Simulation summary

cubic CuFeCr₄Se₈ (space group F-43m)
functional: r²SCAN
maximum atomic magnetic moment μ_max: 3.52 Bohr magnetons
spontaneous magnetization: 0.29 T
energy of the lowest non-ferromagnetic order relative to the ferromagnetic state: -79 meV per magnetic atom

Zn₂₀Sn₂₀O₆₀ glass, O vacancy (VO)
functional: HSE
remark: this method missed its lab check; a learned potential made the glass; only 3 of 6 sites gave a value; often inside a band
SD of vertical charge transition level from E_VBM across defect sites (q: +1 → 0): 0.17 eV

orthorhombic Ca₂SnS₄ (space group Pbam), (100) face, d_slab = 17.6 Å
functional: HSE
avg. NN distance rNN: 2.604 Å
slab thickness between the outermost nuclei: 17.32 Å
minimum interatomic distance: 2.426 Å

orthorhombic CoAsS (space group Pmn2₁), positive charge carriers (holes)
functional: HSE06+SOC
thermoelectric power at 600 K and a carrier density of 1e+18 cm⁻³: 528 uV/K
thermoelectric power at 600 K and a carrier density of 1e+19 cm⁻³: 332 uV/K
thermoelectric power at 600 K and a carrier density of 1e+20 cm⁻³: 153 uV/K
thermoelectric power at 600 K and a carrier density of 1e+21 cm⁻³: 37 uV/K

tetragonal Cu₈Si (space group I4/mmm)
functional: r²SCAN
magnetization M: 0.00 μB per atom

triclinic C₈H₂₆Al₂N₄ (space group P-1), -1% equibiaxial strain in (001)
functional: LDA
calculated min. direct gap: 3.544 eV

TaNbVWTe8 (space group Cm), +1.5% biaxial strain in the (100) plane
functional: rVV10
remark: doubtful
magnetization M: 0.14 μB per atom

orthorhombic Sr₂Pd₃Zn₅ (space group Ibam)
functional: r²SCAN
partial DOS of Sr 4d states at EF per eV and Sr atom: 0.53
partial DOS of Pd 4d states at EF per eV and Pd atom: 0.16
partial DOS of Zn 3d states at EF per eV and Zn atom: 0.008